Simulation summary

HgSeO2F (space group P-1, #2)
functional: hybrid DFT (HSE06)
theoretical band gap: 4.5 eV

lanthanum thorium phosphide LaThP2 (space group P4/mmm, #123)
functional: DFT (r2SCAN)
r2SCAN resistivity of a square wire of width 8 nm at 300 K: 31.4 μΩ cm

D022 NbAl3 (space group I4/mmm, #139), +1% uniaxial strain along [110]
functional: DFT (PBEsol)
remark: doubtful
bulk resistivity at room temperature: 22 μΩ cm

Pd-Ag-Sn compound Pd2AgSn (space group P-6m2, #187)
functional: DFT (PBEsol)
lowest ω_opt(Γ) (< 0 if imaginary): 124.8 1/cm